[HSEsol] Zr3Au2In (P4/mmm), (101) surface, 12.0 Å film: electronic density of states near the Fermi level (within about 0.2 eV) = 0.774 states/eV per atom
[rVV10] Hf2Zr3Zn (P4/mmm): electronic density of states near the Fermi level (within about 0.2 eV) = 1.319 states/eV per atom
[r2SCAN] HfRh2Al5 (I4/mmm), (100) surface, 8.1 Å film: electronic density of states near the Fermi level (within about 0.2 eV) = 0.547 states/eV per atom
[HISS] Lu2ZnNi2 (Immm), -4.5% uniaxial strain along [100]: electronic density of states near the Fermi level (within about 0.2 eV) = 0.478 states/eV per atom, strain energy = 11.55 meV/atom, tension-positive uniaxial stress = -4.628 GPa